DFT results

crystal; space group; case; method; shift of the outer Co atoms toward the vacuum, relative to the slab midplane [Å]
CoNiSi; Pnma; (100) surface, ending in Co over Ni; r2SCAN; -0.22